First-principles data

Ba5Ga6 (P63/mcm) by r²SCAN → mean Bader charge (Ba) 1.01 e, mean Bader charge (Ga) -0.81 e
Ag3Cs2P2Rb (R-3m, no. 166) by r²SCAN+rVV10 → mean Bader charge (Cs) 0.70 e, mean Bader charge (Rb) 0.80 e, mean Bader charge (Ag) -0.10 e, mean Bader charge (P) -0.96 e
BaMnO8Se2 (R-3, no. 148) by r²SCAN+U → mean Bader charge (Ba) 1.70 e, mean Bader charge (Mn) 1.64 e, mean Bader charge (Se) 2.94 e, mean Bader charge (O) -1.15 e
B2Ba2ClHoO6 (P2_1/m, no. 11) by r²SCAN → mean Bader charge (Ba) 1.63 e, mean Bader charge (Ho) 2.27 e, mean Bader charge (B) 2.40 e, mean Bader charge (O) -1.58 e, mean Bader charge (Cl) -0.83 e
Ti8Ta (I4/mmm) by r²SCAN → mean Bader charge (Ti) 0.30 e, mean Bader charge (Ta) -2.17 e
Mg2IrAg (P4/mmm) by r²SCAN → mean Bader charge (Mg) 1.60 e, mean Bader charge (Ir) -2.17 e, mean Bader charge (Ag) -1.03 e
Ni2IrB (Cmcm) by r²SCAN → mean Bader charge (Ni) 0.19 e, mean Bader charge (Ir) -0.37 e, mean Bader charge (B) -0.01 e
Ge4Ho4InNi2 (C2/m, no. 12) by r²SCAN → mean Bader charge (Ho) 1.50 e, mean Bader charge (Ni) -0.57 e, mean Bader charge (In) -0.51 e, mean Bader charge (Ge) -1.09 e
AsCu3 (Pmmn, no. 59) by r²SCAN → mean Bader charge (Cu) 0.16 e, mean Bader charge (As) -0.49 e
Ti5Au2Si2 (Cmce) by r²SCAN → mean Bader charge (Ti) 1.32 e, mean Bader charge (Au) -1.58 e, mean Bader charge (Si) -1.73 e
Ba2Ga7Ge (P-4m2, no. 115) by r²SCAN → mean Bader charge (Ba) 1.23 e, mean Bader charge (Ga) -0.27 e, mean Bader charge (Ge) -0.54 e
As3Mo2P (Cm, no. 8) by r²SCAN → mean Bader charge (Mo) 0.78 e, mean Bader charge (As) -0.37 e, mean Bader charge (P) -0.46 e
Ca2Pt7GaSi3 (I-4m2) by r²SCAN → mean Bader charge (Ca) 1.44 e, mean Bader charge (Pt) -1.08 e, mean Bader charge (Ga) 0.90 e, mean Bader charge (Si) 1.27 e
Al2BaZn2 (I4/mmm, no. 139) by r²SCAN → mean Bader charge (Ba) 1.18 e, mean Bader charge (Zn) -1.02 e, mean Bader charge (Al) 0.43 e
Dy3Ga8Ir3 (Immm, no. 71) by r²SCAN → mean Bader charge (Dy) 1.60 e, mean Bader charge (Ir) -1.26 e, mean Bader charge (Ga) -0.12 e
Ni2PdPt (P4/mmm) by r²SCAN → mean Bader charge (Ni) 0.36 e, mean Bader charge (Pd) -0.17 e, mean Bader charge (Pt) -0.54 e